Simulation summary

Calculations on C18H12Dy2O14 (No. 2) with r2SCAN+rVV10 yield a volume of the unit cell of 488.1 Å³, a number of formula units Z of 1 and a volume per atom of 10.61 Å³. With r2SCAN+rVV10, we obtain for In4Sb3As (P-43m) a conventional cell volume of 263.8 Å³, a number of atoms in the cell of 8 and a volume per atom of 32.97 Å³. With DFT-PBE, we obtain for SnSi3O8 (No. 5) a cell volume of 393.1 Å³, a number of formula units Z of 2 and a volume per atom of 16.38 Å³. Calculations on Sc5NSe5 (No. 12) with DFT-PBEsol yield a volume of the unit cell of 430.5 Å³ and a number of formula units Z of 2. Calculations on B2 WMo (No. 221) with AM05 yield a cell volume V of 31.09 Å³ and a number of formula units Z of 1. Calculations on Te4AsP3Cl4 (No. 156) with PBEsol+D3 (remark: doubtful: it relaxed to a cell whose proportions differ from the given one's by over 8%) yield a unit cell volume (12 atoms) of 294.3 Å³. Calculations on NaSrZnBi (F-43m) with DFT-PBEsol yield a unit cell volume of 457.1 Å³ and a number of atoms in the cell of 16. Calculations on ZrW2 (P63/mmc) with PET-OMat-S (machine-learned potential) yield a volume of the unit cell (Z = 4) of 225.0 Å³. Calculations on SrMnO2(SO4) (No. 2) with r2SCAN+U yield a unit-cell volume (Z = 8) of 832.3 Å³. Calculations on Ba3CaO4 (No. 65) with PET-MAD-S 1.6 (machine-learned potential) yield a unit cell volume of 311.0 Å³ and a number of atoms in the cell of 16. Calculations on CoIn6 (P4/mmm) with DFT (r2SCAN) yield a volume of the conventional unit cell (7 atoms) of 161.7 Å³ and a volume per atom of 23.11 Å³. With hybrid DFT (HSE06), we obtain for Cs2PdF6 (Fm-3m) a volume of the unit cell (Z = 4) of 761.2 Å³ and a volume per atom of 21.15 Å³.